DFT (r2SCAN) predicts that rhombohedral WV3Hf2 (R-3m, No. 166) has a mass density of 11.5 g/cm^3.

r2SCAN+rVV10 with HSE06 band edges gives MoSi2-type OsAl2 (001) grown on tetragonal CuGaS2 (110) a valence band offset (OsAl2 relative to CuGaS2) of 0.323 eV and a conduction band offset (OsAl2 relative to CuGaS2) of -0.827 eV.

r2SCAN+U gives orthorhombic CoMg3O4 (Cmmm, No. 65) a CBM effective mass of 17.00 mₑ.

r2SCAN+rVV10 gives Rb2CaYbBi2 (P-4m2) an energy above hull (E_hull) of 1 meV/atom, a cohesive energy (E_coh) of 2.71 eV/atom, a mass density of 5.32 g/cm^3 and a ΔEf with SOC of -0.812 eV/atom.

r2SCAN with HSE06 band edges gives N_O in ZnCaSi2O6 clinopyroxene (site 8f at 0.15 0.02 0.01) a (+/0) CTL below the CBM of 5.77 eV, a (0/−) CTL above the VBM of 1.86 eV and a (0/−) CTL below the CBM of 4.31 eV.

DFT (r2SCAN) gives Li3TaO4 (P2/c) a square root of the a-axis mean-square displacement of Li at 298 K of 0.124 Å, a b-axis RMS displacement of Li at 298 K of 0.125 Å, a root mean square atomic displacement (Li, ∥ c, 298 K) of 0.123 Å, a square root of the a-axis mean-square displacement of Ta at 298 K of 0.071 Å, a b-axis RMS displacement of Ta at 298 K of 0.063 Å and a root mean square atomic displacement (Ta, ∥ c, 298 K) of 0.058 Å.

DFT (PBEsol) predicts that monoclinic In2Cu2S3Te (C2, No. 5) has a min. optical phonon freq. at Γ (imag. as negative) of 64.02 cm^-1.

DFT (r2SCAN) gives tetragonal Co2YLa2B2N3 (I4/mmm, No. 139) a real dielectric function ε1(633 nm) of 7.4 and an imaginary part of the dielectric constant at a wavelength of 633 nm of 12.

DFT (r2SCAN) predicts that monoclinic ZnCo2Zr8 (C2/m, No. 12) has a Zr–Co nearest-neighbor distance of 2.42 Å and a Zr–Zn nearest-neighbor distance of 2.77 Å.

DFT (r2SCAN) gives Zr5Si3 on GaN(0001) an interface energy of -0.04 J m⁻².

r2SCAN+rVV10 with HSE06 band edges gives a cubic HfC (100)/PbFCl-type CaHBr (001) stack (remark: this method failed a lab check: a barrier's change between two metals on one substrate) a φBn of 1.66 eV and a φBp of 3.49 eV.

hybrid DFT (HSE06) predicts that monoclinic SnCa2BaBr8 (P2/m, No. 10) has a computed electronic band gap of 3.94 eV.

DFT (r2SCAN) predicts that BaIn2Sn4 (Cmmm) has a Drude plasma frequency of 5.17 eV, a root-mean-square Fermi velocity of 8.86 ×10⁵ m/s, a ρ0 × λ of 17.3 ×10⁻¹⁶ Ω m², a minimum plasma frequency of 3.18 eV, a maximum plasma energy ħω_p of 6.03 eV and a resistivity × MFP along the best axis of 13.3 ×10⁻¹⁶ Ω m².

r2SCAN + spin-orbit coupling predicts that monoclinic BiAsSe3 (P2_1/m, No. 11) (remark: The undoped crystal's own electrons and holes change the coefficient by 10 μV/K or more up to 10¹⁹ per cm³ at 600 K and up to 10²⁰ at 900 K, and the second set's often at heavier doping and lower temperature too. Those values hang on the gap, and on giving electrons and holes the same relaxation time. r2SCAN usually makes a gap too narrow. HSE06 gives these bands a gap of 0.67 eV) has an intrinsic Seebeck coefficient along the least conductive principal axis at room temperature of -136 uV/K, an intrinsic Seebeck coefficient along the least conductive principal axis at 600 K of 65 uV/K and an intrinsic Seebeck coefficient along the least conductive principal axis at 900 K of 60 uV/K.

r2SCAN+rVV10 gives tetragonal CdZnTe2 (100) [zincblende (110)] covered by tetragonal Si3Ge (112) [diamond structure (110)] an ideal work of separation (W_sep) of 1.21 J m⁻², a minimum interfacial distance of 2.32 Å and an interfacial dipole of 0.54 eV.

r2SCAN-L gives tetragonal Sn2NiPd9 (P4/mmm, No. 123) (remark: not the ground state; doubtful: it includes the strain energy of another functional's geometry) a formation energy of -0.26 eV/atom.